Simulation summary

With r²SCAN, we obtain for the (211) facet of cubic Pd8YCa7 [#221] a surface energy of 0.89 J/m². Calculations on monoclinic Zn3Mn4Cr2C3 [#15] with r²SCAN yield a volume of 11.4 Å³ per atom. Calculations on trigonal AlPbSbO6 [#163] with r²SCAN yield a hole mass (in the ab plane) of 17 m_e and a hole mass (along c) of 2.5 m_e. Calculations on the As–Te antisite pair in orthorhombic Ca4AsNTe [#63] (charge: 0) with r2SCAN+rVV10 yield an energy to exchange two nearby atoms of -0.42 eV. With r2SCAN with HSE06 band edges, we obtain for an interstitial H atom (H_i) in tetragonal Al2BeSiN4 [#121] (at the defect's most favorable μ limit) a formation energy with Fermi level at valence band top (charge +1) of -1.03 eV and a formation energy with Fermi level at valence band top (charge -1) of 6.38 eV. Calculations on Ca3Ni8In [R3m] with r²SCAN yield a bulk modulus of 113 GPa. Calculations on an I vacancy (V_I) in orthorhombic NbI4 [#36] (Wyckoff site 8b, x = 0.24, y = 0.24, z = 0.84, at equilibrium with the host's decomposition phases) with r2SCAN+rVV10 with HSE06 band edges yield a formation energy with Fermi level at valence band top (charge +1) of 0.23 eV and a formation energy with Fermi level at valence band top (charge 0) of 0.86 eV. Calculations on triclinic C16H24Br2O8 [#2] with r2SCAN+rVV10 yield a formation energy of -0.40 eV per atom.